DFT results

| formula | space group | functional | remark | result |
|---|---|---|---|---|
| rhombohedral BaPbS<sub>2</sub> | R-3m | r2SCAN+rVV10 | - | total spin moment 0.00 μB/formula unit |
| orthorhombic Ca<sub>3</sub>In<sub>2</sub>O<sub>6</sub> | Pmc2<sub>1</sub> | r2SCAN | - | total magnetic moment per formula unit 0.00 μB |
| rhombohedral CrV<sub>3</sub>O<sub>6</sub> | R3 | PBE | other calculations of this phase find no net moment | total magnetic moment per formula unit 1.37 μB |
| Heusler LiIrGa<sub>2</sub> | - | r2SCAN+rVV10 | - | net magnetic moment 0.00 μB per formula unit |
| trigonal Nb<sub>2</sub>Co<sub>8</sub>NiTi | P3m1 | PBEsol | another spin order may be lower | magnetic moment per formula unit 1.44 μB |
| MnFe | Cmmm | PBEsol | doubtful | net moment per formula unit 0.01 μB |
| β-InSe | P6<sub>3</sub>/mmc | r2SCAN+rVV10 | - | net magnetic moment 0.00 μB/formula unit |
| triclinic TlMg<sub>3</sub>Zn<sub>8</sub>Te<sub>12</sub> | P1 | HSEsol | - | net moment 0.00 μB/formula unit |
| tetragonal Sr<sub>2</sub>FeO<sub>3</sub>Br | P4/nmm | LDA | other calculations of this phase find no net moment | M<sub>tot</sub> 4.37 μB per formula unit |
| trirutile Ta<sub>2</sub>VO<sub>6</sub> | - | HSE06 | - | total magnetic moment per formula unit 0.00 μB |
| CrHf4N3 | Pbcm | r2SCAN | - | magnetic moment 0.00 μB/formula unit |
| orthorhombic Ba<sub>2</sub>Pd<sub>2</sub>Sn | Immm | r2SCAN+rVV10 | - | M<sub>tot</sub> 0.00 μB per formula unit |
| monoclinic BaCo<sub>2</sub>Si<sub>2</sub> | P2<sub>1</sub>/c | PBE | - | magnetic moment 0.00 μB per formula unit |
| tetragonal ZrH<sub>2</sub> | - | r2SCAN | - | net magnetic moment 0.00 μB per formula unit |
| orthorhombic AgSnSbTe<sub>3</sub> | Imm2 | r2SCAN+rVV10 | - | total magnetic moment per formula unit 0.00 μB |
| Zr3O3N2 | Cmcm | r2SCAN | - | total magnetic moment 0.00 μB/formula unit |
| tetragonal La<sub>2</sub>InO<sub>2</sub> | I4/mmm | r2SCAN | - | magnetic moment 0.00 μB/formula unit |
| tetragonal Ti<sub>4</sub>CoAu | P4/mmm | r2SCAN | - | net moment per formula unit 0.49 μB |
| orthorhombic Ba<sub>4</sub>Cr<sub>2</sub>O<sub>7</sub> | Cmce | r2SCAN | - | magnetic moment 0.00 μB/formula unit |
| Ga8Al7BiAs16 | I-42m | HSE06 | - | total magnetic moment 0.00 μB per formula unit |
| Y2Ir2Co | Immm | BLYP | other calculations of this phase find no net moment | total magnetic moment 1.16 μB/formula unit |
| FeB-type MnB | Pnma | r2SCAN | - | magnetic moment 2.09 μB per formula unit |
| hexagonal CdTe | P6<sub>4</sub>22 | r2SCAN+rVV10 | - | magnetic moment per formula unit 0.00 μB |
| tetragonal YbFeIn<sub>5</sub> | P4/mmm | v2-sregTM | not the ground state; 4f moments left out | total magnetic moment 1.92 μB/formula unit |
| monoclinic Ga<sub>2</sub>Te<sub>2</sub>S | Cc | r2SCAN+rVV10 | - | magnetic moment per formula unit 0.00 μB |
| orthorhombic SrCuF<sub>4</sub> | Pnma | r2SCAN | - | net moment 0.00 μB/formula unit |
| tetragonal FeCo<sub>2</sub>BSn | P4/mmm | r2SCAN | another spin order may be lower | total spin moment per formula unit 3.87 μB |
| Na2Y2Mn3O10 | I4/mmm | r2SCAN | another spin order may be lower | magnetic moment 8.99 μB per formula unit |
| monoclinic CdCrO<sub>2</sub> | P2<sub>1</sub>/m | PBE | another spin order may be lower | M<sub>tot</sub> 3.63 μB per formula unit |
| Mn3HgS3Se | Pm | PBEsol | another spin order may be lower | net magnetic moment 14.94 μB per formula unit |
| cubic MnCo<sub>2</sub>Sn | Fm-3m | PBEsol | - | magnetic moment 5.02 μB/formula unit |
| Co3Al2B2 | Cmmm | r2SCAN | - | total magnetic moment per formula unit 2.23 μB |